Compound	Symmetry	System	Method	Result
Ag2Nb3S6Te	Amm2	-	DFT (r2SCAN)	worst-axis ρ0λ 51.5 ×10⁻¹⁶ Ω m²
orthorhombic P2W	-	-	HSE06 with spin–orbit coupling	undoped Seebeck coefficient at 300 K in the density-of-states scattering model -1 μV K⁻¹; undoped Seebeck coefficient at 600 K in the density-of-states scattering model -34 μV K⁻¹; undoped Seebeck coefficient at 900 K in the density-of-states scattering model -54 μV K⁻¹
AlBN2	P-4m2	-0.75% biaxial strain in the (110) plane	BLYP	average volume per atom 8.3 Å3/atom
Na4P4O8N4H4·2H2O (100) surface	C2/c	top layer half a layer of Na2H2, then O, from the bulk band edges	hybrid DFT (HSE06)	surface ionization potential (IP) 6.69 eV
Au9Bi2In3Sb	R3	at 8 gigapascals	DFT (PBEsol)	average volume per atom 20.6 Å3/atom
C16H10O2S	P-1	-	r²SCAN+rVV10	electron DOS effective mass 15 m₀; effective density of states in the conduction band at 300 K 1.4e+21 cm⁻³; energy offset of the second conduction band from the first 0.04 eV; valence-band hole effective mass 6.4 m₀; hole DOS effective mass 7.8 m₀; VB effective density of states at 300 K 5.5e+20 cm⁻³
ScPt0.238Ni0.762Sn	P-62m	substitutionally disordered alloy	DFT (r2SCAN)	average Sc–Pt nearest-neighbor distance 2.87 angstrom; average Sc–Ni nearest-neighbor distance 2.86 angstrom; average Pt–Sn nearest-neighbor distance 2.73 angstrom; average Ni–Sn nearest-neighbor distance 2.65 angstrom
Cl6RuZr	P31m	-	vdW-DF2	lowest q = 0 optical phonon frequency ν_opt (minus sign if imaginary) 51.30 cm-1
O3PtSr	Cmcm	p-type transport	HSE06 with spin–orbit coupling	thermoelectric power (TEP) at 300 K with doping of 1e+18 per cubic centimetre 758 μV K⁻¹; thermoelectric power (TEP) at 300 K with doping of 1e+19 per cubic centimetre 560 μV K⁻¹; thermoelectric power (TEP) at 300 K with doping of 1e+20 per cubic centimetre 362 μV K⁻¹; thermoelectric power (TEP) at 300 K with doping of 1e+21 per cubic centimetre 170 μV K⁻¹
Ga2In2S3Se	P3m1	at 1.5 gigapascals	PET-MAD-S 1.6+D3(BJ) (machine-learned potential)	lowest q = 0 optical phonon frequency ν_opt (minus sign if imaginary) 26.04 cm-1
Cs2H6InNa	Fm-3m	-	hybrid DFT (HSE06)	calculated energy gap 2.21 eV
double perovskite Ba2DyNbO6	-	-	DFT (r2SCAN)	energy separation ΔE to the next valence band 0.00 eV
Ag5Pt	Pmmm	-	MACE-MPA-0 (machine-learned potential)	lowest q = 0 optical phonon frequency ν_opt (minus sign if imaginary) 43.13 cm-1
Ta3WRu	Cmcm	-	DFT (r2SCAN)	unscreened free-carrier plasma energy ħω_p 4.43 eV; minimum principal-axis bare plasma energy ħω_p,min 3.63 eV; solar absorptivity of the opaque material 39 %; visible light transmittance of a 10 nm film 11 %; mean imaginary part of the interband dielectric function from 800 to 2500 nm 36
Ba3N2O12Si6	P-3	-	DFT (r2SCAN)	single-crystal elastic constant C11 178 GPa; single-crystal elastic constant C12 58.7 GPa; single-crystal elastic constant C13 32.9 GPa; single-crystal elastic constant C33 117 GPa; single-crystal elastic constant C44 40.8 GPa; single-crystal elastic constant C14 14.7 GPa
Au4LaMgSc2	R-3m	-	DFT (r2SCAN)	average Bader volume per La atom 22.7 Å3; average Bader volume per Sc atom 11.5 Å3; average Bader volume per Mg atom 5.8 Å3; average Bader volume per Au atom 29.9 Å3
B19 AuTi	-	-1% equibiaxial strain in (100)	hybrid DFT (HSE06)	calculated energy gap 0.00 eV
GdCdSbO	P4/nmm	-	r²SCAN shifted to the HSE06 gap	static index of refraction (electronic only) 3.32; high-frequency dielectric constant 11.0; n at 589 nm 3.84; long-wavelength Δn 0.065; Δn at 589 nm 0.043; photon energy at which the direct absorption coefficient reaches 1 μm⁻¹ 1.69 eV
Al3InSb4	P-43m	temperature: 300 K	r²SCAN+rVV10	median mean free path Λ of thermal energy carriers 280 nm; thermal-conductivity-weighted median phonon group velocity 2.2 km s⁻¹; median phonon lifetime (heat-carrying modes) 110 ps
Fm-3m CoSi2(110) on I-42d CuAlS2(110)	-	-	r²SCAN+rVV10	closest atomic contact across the interface 2.26 angstrom; interface dipole Δ -0.01 eV
FeRhAl2	P4/mmm	-	DFT (r2SCAN)	crystallographic density Dx 6.85 g/cm³; energy relative to competing phases 45 meV atom⁻¹; cohesive energy 4.98 eV/atom; D(EF) 0.40 per eV per atom
GaIn3La4	R-3m	-	PET-OMAD-S (machine-learned potential)	average volume per atom 28.3 Å3/atom
Br6RbW	C2/c	-	r²SCAN+U+rVV10 shifted to the HSE06 gap	static index of refraction (electronic only) 2.42; high-frequency dielectric constant 5.83; n at 589 nm 2.26; long-wavelength Δn 0.153; Δn at 589 nm 0.339; photon energy at which the direct absorption coefficient reaches 1 μm⁻¹ 1.27 eV
Co2TiGa	Fm-3m	-	DFT (r2SCAN)	density of states at the Fermi level 0.26 per eV per atom